At the r2SCAN level, Pr2O2Te in I4/mmm shows an ab-plane effective electron mass of 2.5 m₀ and a conduction-band effective mass along c of 7.2 m₀.
At the HSEsol level, Y₃Se₂ (101̄0) in #167 (7.9 Å thin film) shows a calculated VBM–CBM gap of 0.00 eV.
At the r2SCAN level, Sc2Pd2Si in C2/c shows a bulk elastic modulus of 127 GPa.
At the r2SCAN+U level, Np₄CdO₁₂ in #12 shows a calculated VBM–CBM gap of 1.47 eV.